Computed values

Calculations on C₂₂H₂₆CuF₆N₆O₂Si (space group P1̄, triclinic) with r2SCAN+rVV10 yield a net magnetic moment of 1.00 μB/formula unit.
With DFT-HSE06, we obtain for BaF₆LiMgTl (space group F4̄3m, cubic) a total magnetic moment of 0.00 μB per formula unit.
Calculations on Ti3Ni2Be7 (space group R-3m) with DFT-r2SCAN yield a magnetic moment of 3.10 μB/formula unit.
Calculations on CdFeRh4Al2 (space group P4/mmm) with r2SCAN+SOC (remark: another spin order may be lower) yield a magnetic moment per formula unit of 4.52 μB.
With DFT-r2SCAN, we obtain for MnSn₂Zr₆ (space group P6̄2m, hexagonal) a total spin moment per formula unit of 2.72 μB.
Calculations on GaO₄ScZn (space group C2/m, monoclinic) with r2SCAN+rVV10 yield a net magnetic moment per f.u. of 0.00 μ_B.
Calculations on Ca2Gd2O5 (space group Pbam) with DFT-r2SCAN yield a magnetic moment per formula unit of 0.00 μB.
With r2SCAN+U, we obtain for CrO₆Sb₃ (space group C2, monoclinic) (remark: the magnetic order is undecided) a total spin moment of 0.00 μB per formula unit.
With DFT-r2SCAN, we obtain for CeHgO₃Rb (space group P1̄, triclinic) a magnetic moment per formula unit of 0.00 μB.
Calculations on Cl₆Na₃Tc (space group R3̄, rhombohedral) with DFT-r2SCAN (remark: the magnetic order is undecided) yield a magnetic moment of 0.00 μB/formula unit.
Calculations on MgSe₂Zn (space group R3m, rhombohedral) with r2SCAN+rVV10 yield a magnetic moment of 0.00 μB per formula unit.
With HSE03, we obtain for HfNb₂Ni₄Si₈Ta (space group I4mm, tetragonal) (remark: another spin order may be lower) a magnetic moment of 2.80 μB per formula unit.
With r2SCAN+U, we obtain for KSm2NiO5 (space group Pnma) (remark: 4f moments left out; the magnetic order is undecided) a net magnetic moment per f.u. of 1.00 μ_B.
Calculations on LuNa₃O₈V₂ (space group P2₁/c, monoclinic) with DFT-r2SCAN yield a net moment of 0.00 μB/formula unit.
With DFT-r2SCAN, we obtain for Mg₂O₃V (space group Imm2, orthorhombic) a magnetic moment per formula unit of 0.00 μB.
Calculations on USbTe (space group P4/nmm) with r2SCAN+rVV10 (remark: the magnetic order is undecided) yield a net magnetic moment per f.u. of 2.78 μ_B.
With DFT-r2SCAN, we obtain for H₆Mg₅OsP₂ (space group R3̄m, rhombohedral) a net moment of 0.00 μB/formula unit.
With DFT-r2SCAN, we obtain for Cs2AuRhCl6 (space group P-3m1) a net moment per formula unit of 0.00 μB.
Calculations on Co₃Pa (space group P6₃/mmc, hexagonal) with DFT-r2SCAN yield a magnetic moment per formula unit of 1.71 μB.
Calculations on CoLa₂O₆Zr (space group P4/mmm, tetragonal) with PW91+U (remark: another spin order may be lower) yield a total spin moment per formula unit of 3.00 μB.
With r2SCAN+rVV10, we obtain for Cl₃Pm (space group P6₃/mmc, hexagonal) (remark: 4f moments left out) a total spin moment of 0.00 μB per formula unit.
Calculations on CoIn₃ (space group P4₂/mnm, tetragonal) with DFT-r2SCAN yield a magnetic moment per formula unit of 0.00 μB.
Calculations on B₂O₂S (space group P6₃/m, hexagonal) with r2SCAN+rVV10 yield a magnetic moment per formula unit of 0.00 μB.
Calculations on Bi₂U (space group P4/nmm, tetragonal) with DFT-HSE06 (remark: not the ground state) yield a magnetic moment per formula unit of 2.10 μB.